Calculations on Ba2YCu2CoO7 (Pmmm) with r2SCAN+U yield a NN Co–O separation of 1.80 angstrom, a NN Cu–O separation of 1.94 angstrom, a NN Y–O separation of 2.39 angstrom and a NN Ba–O separation of 2.76 angstrom.
Calculations on Ca4P6N12S (I-43m) with r2SCAN yield a NN P–N separation of 1.62 angstrom, a NN Ca–N separation of 2.36 angstrom and a NN Ca–S separation of 2.70 angstrom.
With r2SCAN, we obtain for GeNb₃O₂₄P₆ (R3) a NN P–O separation of 1.52 angstrom, a NN Ge–O separation of 1.87 angstrom and a NN Nb–O separation of 1.95 angstrom.
With r2SCAN, we obtain for AgGa₂Y₅ (I4/mcm) a shortest Ga–Ga bond length of 2.59 angstrom, a NN Y–Ga separation of 3.01 angstrom and a NN Y–Ag separation of 3.20 angstrom.
With r2SCAN+rVV10, we obtain for Ca₂K₂PSb (P4mm) a NN Ca–P separation of 2.90 angstrom, a NN Ca–Sb separation of 3.11 angstrom, a NN K–Sb separation of 3.37 angstrom and a NN K–P separation of 3.41 angstrom.
Calculations on Rh₂SrV (P4/mmm) with r2SCAN yield a NN V–Rh separation of 2.58 angstrom and a shortest Sr–Sr bond length of 3.08 angstrom.
With r2SCAN, we obtain for AuPd₈Te₂ (C2/m) a NN Pd–Te separation of 2.59 angstrom and a NN Pd–Au separation of 2.77 angstrom.
Calculations on Cs2PdBr3F (Amm2) with r2SCAN+rVV10 yield a NN Pd–F separation of 2.04 angstrom, a NN Pd–Br separation of 2.40 angstrom and a NN Cs–F separation of 3.07 angstrom.
With r2SCAN, we obtain for ThPtSn (F-43m) a NN Pt–Sn separation of 2.94 angstrom and a NN Th–Pt separation of 2.94 angstrom.
Calculations on Cr₂LiN₃ (Cmcm) with r2SCAN yield a NN Cr–N separation of 1.78 angstrom and a NN Li–N separation of 2.05 angstrom.
With r2SCAN, we obtain for CoSn₂Zr₃ (Pnma) a NN Co–Sn separation of 2.61 angstrom and a NN Zr–Co separation of 2.71 angstrom.
With r2SCAN, we obtain for HfMn₄V (R3m) a shortest Mn–Mn bond length of 2.46 angstrom, a NN Hf–Mn separation of 2.83 angstrom and a NN V–Mn separation of 2.85 angstrom.
Calculations on CuIn₃Sr₃ (C2/m) with r2SCAN yield a NN Cu–In separation of 2.73 angstrom, a shortest In–In bond length of 3.09 angstrom, a NN Sr–Cu separation of 3.21 angstrom and a NN Sr–In separation of 3.41 angstrom.
With r2SCAN, we obtain for B₄In₅Ir₉ (P6̄2m) a NN Ir–B separation of 2.10 angstrom and a NN Ir–In separation of 2.68 angstrom.
Calculations on CuLi₆Pt₂ (R3̄m) with r2SCAN yield a shortest Li–Li bond length of 2.43 angstrom and a NN Pt–Cu separation of 2.52 angstrom.
Calculations on CuF₆GeHg (C2) with r2SCAN yield a NN Ge–F separation of 1.78 angstrom, a NN Cu–F separation of 2.00 angstrom and a shortest Hg–Hg bond length of 2.65 angstrom.